DFT results

Formula	Symmetry	Functional	Remark	Result
Tl2ReBr6 (thallium rhenium bromide)	I4/m	r²SCAN+rVV10	-	unit cell volume 537.3 Å³; number of formula units Z 2
GdScS3 (gadolinium scandium sulfide)	Pnma	vdW-DF2	-	conventional cell volume (Z = 4) 461.6 Å³; volume per atom 23.08 Å³
L12 CrPd3	-	HSEsol	not the ground state	unit-cell volume 57.90 Å³; number of atoms in the cell 4
tetragonal BaTiO3	P4mm	r²SCAN	-	cell volume (5 atoms) 64.72 Å³
Ta2CrCN2	P-6m2	GGA-PBEsol	-	unit cell volume (Z = 1) 60.09 Å³
CeIrN (cerium iridium nitride)	P4_2/mmc	r²SCAN	-	unit cell volume 103.7 Å³; number of atoms in the cell 6
Sr2CaMn4O8 (strontium calcium manganese oxide)	Cmmm	PBE+U	-	volume of the unit cell 427.2 Å³; number of atoms in the cell 30; volume per atom 14.24 Å³
Cs2TaBr6	P-3m1	GGA-PBEsol	-	volume of the conventional unit cell 300.3 Å³; number of atoms in the cell 9; volume per atom 33.37 Å³
intermetallic ZrAuAl	P-6m2	HSE	-	unit cell volume 55.23 Å³; number of atoms in the cell 3; volume per atom 18.41 Å³
CuAl6	I4/mmm	r²SCAN	-	cell volume (Z = 2) 211.5 Å³
Cd2SeO	P-4m2	HSE	-	cell volume V 171.5 Å³; number of atoms in the cell 8
RaSrSnO4 (radium strontium tin oxide)	P4/nmm	r²SCAN	-	cell volume 226.1 Å³; number of formula units Z 2
intermetallic Pd2CuZn6	P-62m	r²SCAN	-	unit cell volume 124.5 Å³; number of atoms in the cell 9
Rb3GdSc2O6	C2/m	r²SCAN	-	unit cell volume 375.4 Å³; number of atoms in the cell 24
KSi2P3	C2/c	r²SCAN	-	cell volume 2172 Å³; number of formula units Z 16
Na2TiTeO6	R-3	r²SCANh	-	unit cell volume (hexagonal axes, Z = 3) 325.8 Å³
NbP	Pnma	r²SCAN	-	volume of the unit cell (Z = 4) 121.4 Å³
HfMoN2	P-6m2	GGA-PBEsol	-	volume of the unit cell 42.91 Å³; number of atoms in the cell 4
Cu2WO5	C2/m	r²SCAN	-	volume of the unit cell (Z = 4) 429.8 Å³
BeAg2SnTe3S	P1	rSCAN	-	volume of the conventional unit cell 222.2 Å³; number of atoms in the cell 8
intermetallic Ca2MgPd2	Immm	GGA-PBEsol	-	volume of the unit cell 220.5 Å³; number of formula units Z 2
intermetallic HfRuCoGa	F-43m	MACE-MPA-0 (machine-learned potential)	-	conventional cell volume (16 atoms) 233.6 Å³; volume per atom 14.60 Å³
intermetallic NiAlIn	F-43m	MS1	-	volume of the unit cell 205.7 Å³; number of atoms in the cell 12
Cs3BiBr6 (cesium bismuth bromide)	R-3c	GGA-PBE	-	unit cell volume (hexagonal axes, 60 atoms) 2903 Å³